Within rev-vdW-DF2, P2Te (P4/nmm) is found to have a cell volume of 130.9 Å³ and a number of formula units Z of 2.
Cs2Cd2I5Br (I4/mmm) was studied in MACE-MPA-0 (machine-learned potential), where its cell volume equals 859.4 Å³, its number of atoms in the cell equals 20 and its volume per atom equals 42.97 Å³.
TiC (P63mc) was studied in revTPSS, where its cell volume (8 atoms) equals 93.97 Å³ and its volume per atom equals 11.75 Å³.
BaPtAs (P63/mmc) was studied in DFT (LDA), where its cell volume equals 149.7 Å³ and its number of atoms in the cell equals 6.